Computed values

amorphous B45C40N15 at 2.790 g/cm³
functional: r²SCAN with HSE06's shift
remark: a learned potential made the glass; this method failed a lab check: refractive index
refractive index at a wavelength of 633 nm: 2.930